## ordered Mg0.5Cd0.5O in R3m, at 2 GPa
DFT (PBEsol) results
remark: doubtful
direction-averaged optical dielectric constant: 4.881
directionally averaged long-wavelength refractive index: 2.209

## AgZn2InTe4 in I-42m, neutral Ag vacancy defect (Vac_Ag), Ag-rich
r2SCAN+rVV10 results
formation energy: 0.59 eV

## Tl2(SH)Cl in P21/m
hybrid DFT (HSE06) results
computed band gap: 2.43 eV

## B-Nb2O5, at 600 K
DFT (r2SCAN) results
frequency at which the normalised accumulated lattice thermal conductivity reaches 50%: 75 cm-1
frequency at which the normalised accumulated lattice thermal conductivity reaches 90%: 392 cm-1

## Ac4PdO7 in C2/m
DFT (r2SCAN) results
Pd 4d orbital occupancy per atom: 8.5
VBM-referenced center of mass of the occupied Pd 4d partial DOS: -2.32 eV
Ac 6d orbital occupancy per atom: 1.1
VBM-referenced center of mass of the occupied Ac 6d partial DOS: -2.29 eV
Ac 5f orbital occupancy per atom: 0.4
VBM-referenced center of mass of the occupied Ac 5f partial DOS: -1.70 eV

## SrLa4Cr5O15 in C2/m
hybrid DFT (HSE06) results
size of the largest magnetic moment inside any chromium atomic sphere: 2.33 μB

## CsGa(SeO3)2 in C2/m
DFT (r2SCAN) results
conduction-band effective mass along b: 1.7 m_0
out-of-plane (⊥ ab) electron effective mass m*: 10 m_0
conduction-band effective mass along a: 30 m_0

## Pd13Cu3 in Amm2
DFT (r2SCAN) results
Pd 4d orbital occupancy per atom: 9.3
Pd 4d-band center vs. E_F (occupied states): -2.57 eV
Cu 3d orbital occupancy per atom: 9.8
Cu 3d-band center vs. E_F (occupied states): -1.93 eV